AgF5Sc (Immm) was studied in r2SCAN, where its net magnetic moment μ equals 0.00 μB per atom.
Within r2SCAN shifted to the HSE06 gap, CdHfK2S4 (P2/m) is found to have a calculated offset of the absorption onset above the band gap of 0.19 eV, a photon energy hν at the 10 per micron onset of direct absorption of 3.29 eV, a coefficient of direct absorption for 589 nm light of 0.89 per μm and a theoretical maximum power conversion efficiency of a 0.5 μm thick solar cell from direct absorption of 12.5 %.
Within r2SCAN, YRh4Ga6 (P-6m2) is found to have a shear modulus of 35.1 GPa, an elastic modulus of 97.6 GPa, a negative ratio of transverse to axial strain of 0.39, a crystallographic density D_x of 8.60 g cm⁻³, a bulk modulus −V(∂P/∂V) of 148 GPa and a universal anisotropic index of 0.13.
Within r2SCAN, Pt3SnS (Pm-3m) is found to have a mean atomic volume of 19.2 Å³ per atom.
Within HSE06, Bi2F4S (R3m) is found to have a calculated band-gap energy of 3.26 eV.
Within r2SCAN+rVV10, Rb2PaI2Cl4 (I4/mmm) is found to have a Pa spin moment magnitude (with SOC) of 0.85 μ_B.
The (100) face of ordered CdSe0.5Te0.5 (P4/nmm) (4.2-Å-thick slab) was studied in PBEsol, where its surface electron affinity equals 4.14 eV.
The (041) surface of Ba4FeTaO8 (Cmmm) (ending in BaO over half a plane of Fe and 2 O) was studied in r2SCAN+U, where its surface energy σ equals 0.88 J/m2.